DFT results

indium in I4/mmm, tetragonal by PBE+D3 (remark: in the listed cell's axes, as a mean over any domains of the calculated Fm-3m structure; from a calculation that gave no moduli) → elastic stiffness constant C11 50.5 GPa, elastic stiffness constant C12 33.7 GPa, elastic stiffness constant C13 42.8 GPa, elastic stiffness constant C33 41.4 GPa, elastic stiffness constant C44 8.4 GPa, elastic stiffness constant C66 -0.7 GPa; vs experimental value: C11 = 45.35 GPa (tetragonal, single crystal, 300 K, adiabatic), C12 = 40.1 GPa (body-centered tetragonal, single crystal, 298 K, adiabatic), C13 = 41.51 GPa (bct, single crystal, 300 K), C33 = 44.4 GPa (single crystal, 293 K), C44 = 6.46 GPa (single crystal), C66 = 12.1 GPa (body-centered tetragonal, single crystal, 298 K, adiabatic)
tetragonal silver iodide in P4/nmm, tetragonal by r2SCAN+rVV10 → electron effective mass m* 0.24 m_0; vs experimental value: AgI (phase not stated): electron mass = 0.53 m_e (weighted average over directions)
silver indium telluride in Pna21, orthorhombic by r2SCAN with spin–orbit coupling (remark: The undoped crystal's own electrons and holes change the coefficient by 10 μV/K or more up to 10¹⁸ per cm³ at 600 K and up to 10¹⁹ at 900 K, and the second set's often at heavier doping and lower temperature too. Those values, of which some even have their sign reversed, hang on the gap, and on giving electrons and holes the same relaxation time. r2SCAN usually makes a gap too narrow. HSE06 gives these bands a gap of 0.85 eV) → intrinsic S at T = 300 K (DOS scattering model) -807 uV/K, intrinsic S at T = 600 K (DOS scattering model) -399 uV/K, intrinsic S at T = 900 K (DOS scattering model) -263 uV/K
Al2YN3 in Cmc21, orthorhombic by r2SCAN meta-GGA → vib. free energy (50 K) 84 meV/atom, vib. free energy (100 K) 83 meV/atom, vib. free energy (200 K) 77 meV/atom, vib. free energy (298 K) 65 meV/atom, vib. free energy (600 K) -3 meV/atom, vib. free energy (1000 K) -147 meV/atom
Zr6GaTe2 in P-62m by r2SCAN meta-GGA → elastic constant C11 181 GPa, elastic constant C12 108 GPa, elastic constant C13 75.5 GPa, elastic constant C33 177 GPa, elastic constant C44 58.6 GPa
scheelite-type potassium periodate by r2SCAN meta-GGA → theoretical band-gap energy 3.1 eV
ZnAu3Pd in P-1, triclinic by r2SCAN meta-GGA → density of states at the Fermi level with spin-orbit coupling 0.31 per eV per atom
HfTlCsF6 in P312, trigonal by r2SCAN meta-GGA → ab-plane effective electron mass 3.1 m_0, electron effective mass along c 0.62 m_0
manganese metagermanate in C2/c, monoclinic, antimony on the germanium site (SbGe), site fraction 1/8 by r2SCAN+rVV10 (remark: not the ground state) → theoretical largest energy gap near the Fermi level 0.583 eV, theoretical highest occupied to lowest unoccupied eigenvalue gap 0.396 eV
Ru3YB2 in P6/mmm, hexagonal by r2SCAN meta-GGA → B0 236 GPa
SnPdNd in Pnma, orthorhombic by r2SCAN meta-GGA → mean imaginary part of the interband dielectric function from 800 to 2500 nm 22
ordered Y3SiTe1.5S0.5 in C2/m, monoclinic by r2SCAN+rVV10 → worst-axis resistivity scaling figure of merit ρ0 × λ 42.5 ×10⁻¹⁶ Ω m²
Al5Mn8Li3 in I4/mmm, tetragonal by r2SCAN meta-GGA → formation energy -0.1 eV/atom
InAgPtSc in F-43m, cubic, (110) surface, 4.7 Å thick film by PET-MAD-S 1.6 (machine-learned potential) → E_surf 1.1 J/m^2
Ni2La8C in C2/m, monoclinic by r2SCAN meta-GGA → average QTAIM charge of La 0.66 e, average QTAIM charge of Ni -1.63 e, average QTAIM charge of C -1.99 e
Rh5Mn3 in Amm2, orthorhombic by r2SCAN meta-GGA → average QTAIM charge of Mn 0.78 e, average QTAIM charge of Rh -0.47 e